Calculated properties

MoFeSi (space group Pnma) by DFT-r2SCAN → magnetic moment 0.00 μB per formula unit
Pt2CuZn (space group I4/mmm) by DFT-r2SCAN → magnetic moment 0.00 μB per formula unit
Bi2Ge4Te5Se2 (space group Cm) by r2SCAN+D4 → magnetic moment 0.00 μB per formula unit
Zr2SeS2 (space group C2/m) by DFT-r2SCAN → magnetic moment 0.00 μB per formula unit
cubic antiperovskite Li3HS by r2SCAN+D4 → magnetic moment 0.00 μB per formula unit
ZnSc3N2 (space group P6_3/mmc) by DFT-r2SCAN → magnetic moment 0.2 μB per formula unit
Rh3Ni2 (space group R-3m) by optPBE-vdW (remark: another spin order may be lower) → magnetic moment 1.2 μB per formula unit
MoAsP (space group Cmc2_1) by DFT-r2SCAN → magnetic moment 0.00 μB per formula unit
KCaPu2Br8 (space group P2/m) by r2SCAN+rVV10 → magnetic moment 11.00 μB per formula unit
RbLiCoSe2 (space group I-4m2) by PBEsol+SOC (remark: not the ground state) → magnetic moment 2.69 μB per formula unit
CoGeVO4 (space group Pnma) by DFT-r2SCAN → magnetic moment 0.00 μB per formula unit
CoPd2InSb (space group P-6m2) by DFT-r2SCAN (remark: doubtful; another spin order may be lower) → magnetic moment 0.86 μB per formula unit
LaMg2Zn4 (space group P4/nmm) by DFT-r2SCAN → magnetic moment 0.00 μB per formula unit
FeGe2 (space group I4/mcm) by HISS (remark: other calculations of this phase find no net moment) → magnetic moment 2.05 μB per formula unit
AgPb2SeI3 (space group P3m1) by PBE0 → magnetic moment 0.00 μB per formula unit
Ni2PtIn3 (space group Cmmm) by DFT-r2SCAN → magnetic moment 0.00 μB per formula unit
Pt4Cu3Au12 (space group P6_3/m) by DFT-r2SCAN → magnetic moment 0.00 μB per formula unit
CuMnO2 (space group P-1) by DFT-PBEsol → magnetic moment 0.00 μB per formula unit
ErNi5B2 (space group Immm) by DFT-r2SCAN (remark: 4f moments left out) → magnetic moment 0.00 μB per formula unit
CuAuSn (space group I4/mmm) by DFT-r2SCAN → magnetic moment 0.00 μB per formula unit
MgSn3 (space group Pm-3m) by DFT-PBEsol → magnetic moment 0.00 μB per formula unit
KCoTeO6 (space group P312) by r2SCAN+U → magnetic moment 2.00 μB per formula unit
LaTb3O6 (space group R3) by DFT-r2SCAN (remark: 4f moments left out) → magnetic moment 0.00 μB per formula unit
2H-VSe2 by rVV10 (remark: other calculations of this phase find no net moment) → magnetic moment 0.94 μB per formula unit
CaMn2O4 (space group Pbcm) by vdW-DF3-opt2 (remark: in its own antiferromagnetic order) → magnetic moment 0.00 μB per formula unit
K3As11 (space group C2) by DFT-r2SCAN → magnetic moment 0.00 μB per formula unit
RbCa(CO3)2 (space group C2/c) by DFT-r2SCAN → magnetic moment 1.0 μB per formula unit
RbZn2Sb2 (space group I4/mmm) by DFT-r2SCAN → magnetic moment 0.00 μB per formula unit
TiCoMoAl (space group F-43m) by DFT-PBEsol (remark: another spin order may be lower) → magnetic moment 2.60 μB per formula unit
Li2ZnGaAlS5 (space group C2) by HSEsol → magnetic moment 0.00 μB per formula unit
Na2NiP (space group P6_3/mmc) by DFT-r2SCAN → magnetic moment 0.00 μB per formula unit
FeRhO3 (space group Pna2_1) by r2SCAN+U → magnetic moment 0.00 μB per formula unit